DFT results

IrCo8 (I4/mmm) was studied in DFT-PBEsol, where its cell volume V equals 194.9 Å³ and its number of formula units Z equals 2.